Calculated properties

When Cs2CuPuBr6 (C2/m) is calculated with DFT-HSE06, the theoretical direct band gap is 3.10 eV.
We ran DFT-r2SCAN on orthorhombic Sc<sub>2</sub>Ge (Pnma, #62) and found that its mean Bader charge on scandium atoms is 1.16 e and its mean Bader charge on germanium atoms is -2.32 e.
When orthorhombic VMgO<sub>3</sub> (Pnma, #62) is calculated with r²SCAN+U, the mean Bader charge on magnesium atoms is 1.77 e, the mean Bader charge on vanadium atoms is 2.22 e and the mean Bader charge on oxygen atoms is -1.33 e.
When monoclinic FeSc<sub>2</sub>Si<sub>2</sub> (C2/m, #12) is calculated with DFT-r2SCAN, the n(Sc 3d) per atom summed over filled states is 1.9, the occupied Sc 3d band center relative to the Fermi level is -2.01 eV, the n(Fe 3d) per atom summed over filled states is 6.9, the occupied Fe 3d band center relative to the Fermi level is -2.22 eV, the n(Si 3p) per atom summed over filled states is 3.2 and the occupied Si 3p band center relative to the Fermi level is -3.19 eV.
When orthorhombic LuGdO<sub>3</sub> (Pnma, #62) is calculated with DFT-r2SCAN, the density is 9.19 g/cm^3, the E<sub>compound</sub> − E<sub>competing</sub> phases is 46 meV per atom and the atomization energy per atom is 7.12 eV per atom.
We ran r²SCAN+U on Ni2Mn3Sb(PO4)6 (P1) and found that its n(Ni 3d) per atom summed over filled states is 8.2, its VBM-referenced center of mass of the occupied Ni 3d partial DOS is -3.94 eV, its n(Mn 3d) per atom summed over filled states is 4.8, its VBM-referenced center of mass of the occupied Mn 3d partial DOS is -3.89 eV, its n(Sb 5s) per atom summed over filled states is 0.7 and its VBM-referenced center of mass of the occupied Sb 5s partial DOS is -11.44 eV.
We ran r²SCAN shifted to the HSE06 gap with spin–orbit coupling on orthorhombic ordered Cs<sub>0.5</sub>Rb<sub>0.5</sub>PbF<sub>3</sub> (Amm2, #38) and found that its index of refraction along a at a wavelength of 589 nm is 1.73, its refractive index along the b axis at 589 nm is 1.71 and its RI at 589 nm (along c) is 1.70.
When orthorhombic Cu<sub>3</sub>BaO<sub>4</sub> (Cmmm, #65) is calculated with DFT-r2SCAN, the √⟨u²⟩ per Cartesian component for Ba at 298 K is 0.093 angstrom, the √⟨u²⟩ per Cartesian component for Cu at 298 K is 0.088 angstrom and the √⟨u²⟩ per Cartesian component for O at 298 K is 0.107 angstrom.
We ran DFT-r2SCAN on orthorhombic ordered Ba<sub>1.5</sub>Sr<sub>0.5</sub>Si (Pmc2<sub>1</sub>, #26) (at 300 K) and found that its median mean free path of heat-carrying phonons is 17 nm, its median v<sub>g</sub> (heat carriers) is 1.5 km/s and its median lifetime of heat-carrying phonons is 10 ps.
We ran DFT-PBEsol on orthorhombic AlPd<sub>2</sub>Ca (Pmmn, #59) (remark: doubtful) and found that its DOS within ~0.2 eV of E<sub>F</sub> is 0.364 states/eV per atom.
We ran HISS on triclinic Rh<sub>2</sub>FeS<sub>4</sub> (P-1, #2) (-1% uniaxial strain along [001]) and found that its net magnetic moment μ is 0.0 μB/atom.
When trigonal ordered In<sub>0.25</sub>Al<sub>0.75</sub>Sb<sub>0.5</sub>As<sub>0.5</sub> (P3m1, #156) is calculated with PBE0, the theoretical minimum vertical band gap is 1.073 eV.
When monoclinic PtSr<sub>2</sub>GeN (P2<sub>1</sub>/m, #11) is calculated with DFT-r2SCAN, the wavelength at the reflectance minimum is 440 nm and the R at the reflectance dip is 28 %.
We ran DFT-r2SCAN on KBa3NbO6 (R-3c) and found that its rms displacement of K along c at 298 K is 0.077 angstrom, its root-mean-square displacement of potassium perpendicular to the c axis at 298 K is 0.123 angstrom, its rms displacement of Ba along c at 298 K is 0.094 angstrom, its root-mean-square displacement of barium perpendicular to the c axis at 298 K is 0.090 angstrom, its rms displacement of Nb along c at 298 K is 0.069 angstrom and its root-mean-square displacement of niobium perpendicular to the c axis at 298 K is 0.068 angstrom.
When monoclinic BiPd<sub>4</sub>As (C2/c, #15) is calculated with DFT-r2SCAN, the unscreened free-electron (Drude) plasma energy is 4.48 eV, the smallest eigenvalue of the unscreened plasma frequency tensor is 3.31 eV, the energy of the lowest-lying plasmon is 16.77 eV, the −Re(ε)/Im(ε) at a wavelength of 633 nm is 0.14, the α<sub>s</sub> (opaque sample) is 40 % and the fraction of daylight transmitted by a 10-nm-thick film is 26 %.
When monoclinic IrRh<sub>5</sub>V<sub>6</sub> (C2/m, #12) is calculated with DFT-r2SCAN, the spin contribution to the total magnetic moment with SOC is 1.63 μB per formula unit.